DFT results

Ca3PbH2 (Cmcm) | r2SCAN | V_zz at the Pb nucleus: -13.9 ×10²¹ V/m² | EFG asymmetry (Pb): 0.17 | V_zz at the H nucleus: -0.041 ×10²¹ V/m² | EFG asymmetry (H): 0.11 | H quadrupolar coupling constant C_Q (absolute value): 0.0029 MHz | max. NQR freq. (H): 0.0022 MHz
HfN3P (C2/c), electron transport | HSE06 + spin-orbit coupling | Seebeck coefficient at 900 K and a carrier concentration of 1e+18 cm⁻³: -710 μV K⁻¹ | Seebeck coefficient at 900 K and a carrier concentration of 1e+19 cm⁻³: -512 μV K⁻¹ | Seebeck coefficient at 900 K and a carrier concentration of 1e+20 cm⁻³: -313 μV K⁻¹ | Seebeck coefficient at 900 K and a carrier concentration of 1e+21 cm⁻³: -117 μV K⁻¹
CoLa2Ru3 (R-3m) | r2SCAN | magnetic moment: 0.14 μB per atom
CaHfO3 (Cmcm) | r2SCAN | mean atomic volume: 12.4 Å³ per atom
BiO6PdSr2 (P21/c) | r2SCAN | T_vis of a 10 nm film: 50 % | energy width ΔE of the hyperbolic window: 0.00 eV | mean ε2 over 800–2500 nm (interband only, no Drude term): 4.8
N2PtS2 (C2/m) | r2SCAN+rVV10 | closest N–N contact distance: 1.09 Å | Pt–S nearest-neighbor distance: 2.39 Å
α-Ga2O3 (R-3c), substitutional F impurity at the O site | DD-RSH-CAM (remark: further charges may be stable) | (0/+) defect level above the top of the valence band: 5.86 eV | (0/+) defect level below the bottom of the conduction band: 0.02 eV
amorphous Ge0.16Sb0.48Te0.36 | r2SCAN+rVV10 (remark: a learned potential made the glass; this method failed its lab check; its conductivities tend to be low) | Allen–Feldman thermal conductivity κ_AF at T = 100 K: 0.137 W/mK | Allen–Feldman thermal conductivity κ_AF at T = 150 K: 0.142 W/mK | Allen–Feldman thermal conductivity κ_AF at T = 200 K: 0.144 W/mK | Allen–Feldman thermal conductivity κ_AF at T = 250 K: 0.145 W/mK | Allen–Feldman thermal conductivity κ_AF at T = 400 K: 0.146 W/mK | Allen–Feldman thermal conductivity κ_AF at T = 500 K: 0.147 W/mK
O11Sr4Ti4 (Amm2) | r2SCAN+U | mean atomic volume: 12.7 Å³ per atom
HKMn2O9P2 (P21/m) | r2SCAN+U | P 3p orbital occupancy per atom: 1.1 | occupied P 3p band center relative to the valence band maximum: -6.07 eV | O 2p orbital occupancy per atom: 5.1 | occupied O 2p band center relative to the valence band maximum: -3.80 eV
Ni3Si3Y (I4/mmm) | r2SCAN | bulk modulus B: 163 GPa
AsAuZr4 (P4/mcc) | r2SCAN | bulk modulus B: 129 GPa
PaRbS3 (Pm-3m), substitutional P impurity at the S site | HSE06 (remark: further charges may be stable) | (2+/3+) defect level above the top of the valence band: 0.01 eV | (2+/3+) defect level below the bottom of the conduction band: 2.11 eV | (+/2+) defect level above the top of the valence band: 0.68 eV | (+/2+) defect level below the bottom of the conduction band: 1.45 eV | (-/+) defect level above the top of the valence band: 0.88 eV | (-/+) defect level below the bottom of the conduction band: 1.25 eV
Au(111) on top of HfSiO4(101) | r2SCAN+rVV10 | interfacial separation: 2.55 Å
WOCl4 (I4), at 300 K | r2SCAN+rVV10 | upper cut-off frequency enclosing 50% of the integrated spectral thermal conductivity κ(ω) for 100 nm grains: 56 cm-1 | upper cut-off frequency enclosing 90% of the integrated spectral thermal conductivity κ(ω) for 100 nm grains: 384 cm-1
YSc2InN4 (C2/m), neutral N vacancy (next to 1 In, 3 Sc and 2 Y), 32-atom cell | HSE06 | computed largest energy gap near the Fermi level: 1.195 eV | computed occupied-unoccupied gap: 0.000 eV
LuSb5Y4 (I4/m) | MACE-MPA-0 (machine-learned potential) | lowest optical-branch frequency at the BZ center (negative for an imaginary mode): 54.19 cm-1
triclinic HfZrO4(101) [baddeleyite (-101)]/orthorhombic Rb2P3(111) | r2SCAN+rVV10 | work of separation: 0.51 J m⁻² | shortest nearest-neighbor distance across the interface: 2.64 Å | interface dipole potential step ΔV: 1.47 eV
Cr8O21 (P-1) | r2SCAN+U | energy above the hull (EAH): 38 meV atom⁻¹ | density: 3.08 g/cm3
rhombohedral YOF (R-3m), interstitial Ru, in the growth that favours it most | r2SCAN with HSE06 band edges | formation energy at the VBM for charge state -2: 18.74 eV
BaTe2O6 (Cmcm) | r2SCAN | Ba 5p orbital occupancy per atom: 6.0 | occupied Ba 5p band center relative to the valence band maximum: -10.99 eV | Te 5s orbital occupancy per atom: 1.0 | occupied Te 5s band center relative to the valence band maximum: -8.99 eV | Te 5p orbital occupancy per atom: 1.6 | occupied Te 5p band center relative to the valence band maximum: -5.20 eV
CdHgSe2 (Fd-3m) | r2SCAN | heat of formation: -0.37 eV per atom
Ta6MnGa2 (P-62m) | r2SCAN | unscreened Drude plasma frequency ħω_p: 3.88 eV | lowest principal unscreened plasma frequency: 2.27 eV | energy of the lowest-lying plasmon: 20.68 eV | solar absorptance of an opaque sample: 43 % | T_vis of a 10 nm film: 18 % | energy width ΔE of the hyperbolic window: 0.00 eV
CuZnGa2 (Cmcm) | optB88-vdW | density of states N(E) averaged over approximately E_F ± 0.2 eV: 0.250 states/eV per atom